{"compound": "CeNi4Si", "space_group": "Cmmm", "system": "(110) surface", "method": "RPBE", "RPBE E_ads(N2, molecular) [eV]": -1.00}
{"compound": "La4GaTe3", "space_group": "P2/c", "system": "(10-1) surface", "method": "RPBE", "RPBE E_ads(N2, molecular) [eV]": -1.32}